Simulation summary

Within DFT (r2SCAN), ZrSr7N6 (Pbcn) is found to have an E_f of -0.94 eV/atom. Within r2SCAN+rVV10, Sn2CaF6 (P-1) is found to have an E_f of -3.06 eV/atom. MoVTiN3 (P3m1) was studied in MACE-MPA-0 (machine-learned potential), where its E_f equals -0.99 eV/atom. Within DFT (r2SCAN), GaRuMnV (P4mm) is found to have an E_f of -0.34 eV/atom. ordered Hg0.4Zn0.6S (Imm2) was studied in PET-OMat-S (machine-learned potential), where its E_f equals -0.52 eV/atom. Within hybrid DFT (HSE06), Sn2HfGa4GeO14 (P1) is found to have an E_f of -2.00 eV/atom. PdMn (Pm-3m) was studied in vdW-DF-cx, where its E_f equals -0.28 eV/atom. Within DFT (r2SCAN), Zn2CuBaF8 (P-1) is found to have an E_f of -2.72 eV/atom.